| compound | symmetry | system | method | average outward relaxation of the first-neighbor shell around the defect [Å] | largest displacement magnitude among host-lattice atoms [Å] |
|---|---|---|---|---|---|
| Ga4Al2AsSb5 | P1 | neutral Ga vacancy (VGa) (site 2 of 4), 36-site supercell | DFT-r2SCAN | -0.248 | 0.346 |
| Sc5Pd4Zn | P4/mmm | neutral Sc-on-Zn antisite (ScZn), 40-site supercell | DFT-r2SCAN | 0.118 | 0.216 |
| Mg2ScSn | P4/mmm | neutral Sc vacancy (VSc), 32-site supercell | DFT-r2SCAN | -0.076 | 0.146 |
| AgGa3Al | P63mc | neutral Ga vacancy (VGa) (next to 3 Ag and 9 Ga), 40-site supercell | DFT-r2SCAN | -0.047 | 0.100 |
| GaAl7As8 | Amm2 | neutral As vacancy (site 3 of 5), 64-atom cell | DFT-r2SCAN | -0.233 | 0.324 |
| Sc2InAl2N5 | Imm2 | neutral In-on-Sc antisite (site 2 of 2), 50-atom cell | DFT-HSE06 | 0.044 | 0.060 |
| TaW2Mo4 | I4mm | neutral Ta-on-W antisite (TaW) (8-fold site), 35-site supercell | DFT-r2SCAN | 0.017 | 0.019 |
| Ca2Cu3ZnGa4 | P-4m2 | neutral Ga-on-Cu antisite (GaCu) (4-fold site), 30-site supercell | DFT-r2SCAN | 0.096 | 0.098 |